{"formula": "PdTe2", "sg": "P63mc", "xc": "r²SCAN", "net magnetic moment [μB/formula unit]": 0.00}
{"formula": "BaSrNiF6", "sg": "P-31c", "xc": "r2SCAN+U", "net magnetic moment [μB/formula unit]": 2.00}